{"formula": "fluorite CdF₂", "sg": "No. 225", "xc": "PBE+D3(BJ)", "unit cell volume [Å³]": 162.1, "number of formula units Z": 4, "volume per atom [Å³]": 13.51}
{"formula": "SrSn2P2", "sg": "R-3m", "xc": "hybrid DFT (HSE06)", "unit cell volume (hexagonal axes, Z = 3) [Å³]": 390.8}
{"formula": "HfO₈TiV₂", "sg": "No. 6", "xc": "DFT (PBEsol)", "unit cell volume (12 atoms) [Å³]": 203.2}
{"formula": "GeSi₃", "sg": "No. 10", "xc": "GFN1-xTB (tight binding)", "unit cell volume [Å³]": 180.2, "number of formula units Z": 2, "volume per atom [Å³]": 22.52}
{"formula": "AgIn₅", "sg": "No. 123", "xc": "PET-OMAD-S (machine-learned potential)", "conventional cell volume (Z = 1) [Å³]": 141.9, "volume per atom [Å³]": 23.65}
{"formula": "NdIr2P2", "sg": "P4/nmm", "xc": "DFT (r2SCAN)", "cell volume [Å³]": 165.8, "number of formula units Z": 2}
{"formula": "AlGaO₃", "sg": "No. 8", "xc": "MACE-MPA-0+D3(BJ) (machine-learned potential)", "volume of the unit cell [Å³]": 201.8, "number of atoms in the cell": 20}
{"formula": "ClO2F", "sg": "P1", "xc": "r²SCAN+rVV10", "unit cell volume (Z = 1) [Å³]": 64.44}
{"formula": "Na6Nb8O15(PO4)5", "sg": "R32", "xc": "DFT (r2SCAN)", "volume of the conventional unit cell (hexagonal axes) [Å³]": 2080, "number of formula units Z": 3, "volume per atom [Å³]": 12.84}
{"formula": "GaOZr₂", "sg": "No. 194", "xc": "DFT (r2SCAN)", "unit cell volume (Z = 2) [Å³]": 126.4, "volume per atom [Å³]": 15.80}
{"formula": "TaW₃", "sg": "No. 71", "xc": "DFT (PBEsol)", "volume of the unit cell (Z = 2) [Å³]": 128.4}
{"formula": "MnPdY", "sg": "No. 12", "xc": "DFT (r2SCAN)", "cell volume V (12 atoms) [Å³]": 248.5}
{"formula": "BrMn₂P", "sg": "No. 156", "xc": "DFT (PBEsol)", "remark": "not the ground state", "conventional cell volume (4 atoms) [Å³]": 76.26}
{"formula": "AgB₄Mo₄Sb", "sg": "No. 121", "xc": "DFT (r2SCAN)", "cell volume (Z = 4) [Å³]": 516.4, "volume per atom [Å³]": 12.91}
{"formula": "AgCuI₄Mg", "sg": "No. 5", "xc": "GFN1-xTB (tight binding)", "unit-cell volume [Å³]": 487.2, "number of formula units Z": 2}
{"formula": "Cd₆Hg₂Se₅Te₃", "sg": "No. 156", "xc": "DFT (PBEsol)", "unit-cell volume [Å³]": 489.5, "number of formula units Z": 1, "volume per atom [Å³]": 30.60}
{"formula": "ordered In₀.₇₅Ga₀.₂₅Sb", "sg": "No. 221", "xc": "SevenNet-0 (machine-learned potential)", "unit cell volume [Å³]": 223.6, "number of atoms in the cell": 8}
{"formula": "AlB2-type TaB2", "sg": "P6/mmm", "xc": "DFT (LDA)", "unit cell volume [Å³]": 26.52, "number of formula units Z": 1}
{"formula": "Hg2Zn5Te7", "sg": "I-4m2", "xc": "DFT (PBEsol)", "unit-cell volume (Z = 2) [Å³]": 831.3}
{"formula": "Ge3SiO8", "sg": "P2/m", "xc": "PET-OMAD-S (machine-learned potential)", "volume of the conventional unit cell [Å³]": 108.2, "number of atoms in the cell": 12}
{"formula": "CGe₃Si₃Zr", "sg": "No. 160", "xc": "hybrid DFT (HSE06)", "unit cell volume (hexagonal axes) [Å³]": 477.0, "number of atoms in the cell": 24}
{"formula": "Br₆CdCsSc", "sg": "No. 149", "xc": "DFT (r2SCAN)", "unit cell volume (9 atoms) [Å³]": 352.8, "volume per atom [Å³]": 39.20}
{"formula": "As6S2Te7", "sg": "C2/m", "xc": "r²SCAN+D3(BJ)", "volume of the unit cell [Å³]": 799.2, "number of formula units Z": 2}
{"formula": "CdSSeZn", "sg": "No. 24", "xc": "r²SCAN+rVV10", "unit cell volume [Å³]": 376.8, "number of atoms in the cell": 16, "volume per atom [Å³]": 23.55}